First-principles data

α-quartz SiO2, interstitial Be diffusion, q=+2 | RPA+ on r2SCAN's orbitals (remark: this method missed its lab check) | migration energy along the [0 0 1] direction: 0.49 eV
C8O4S2 (space group Pca2_1) | rVV10 | ΔEf: -0.20 eV per atom
HfZr2S3Se3 (space group Cm) | r2SCAN+rVV10 (remark: doubtful) | average electron effective mass: 0.61 m0
HfAuIn2 (space group P4/mmm) | DFT-r2SCAN | interband imaginary permittivity ε″ at 3 eV: 16 | interband imaginary permittivity ε″ at 5 eV: 11
NaFeN (space group P2_1/c) | DFT-r2SCAN | nearest-neighbour bond length d(Fe–N): 1.87 Å | nearest-neighbour bond length d(Na–N): 2.48 Å
Bi2FePd3O8 (space group P-1), temperature: 300 K | r2SCAN+U | 50% quantile of the κL-weighted phonon frequency distribution for a 100 nm grain size: 66 1/cm | 90% quantile of the κL-weighted phonon frequency distribution for a 100 nm grain size: 238 1/cm
Sc7Rh2S2 (space group Imm2) | DFT-r2SCAN | interband imaginary permittivity ε″ at 3 eV: 10 | interband imaginary permittivity ε″ at 5 eV: 7.6
LiNi4O5 (space group I4/m) | r2SCAN+U | ΔEf: -1.32 eV per atom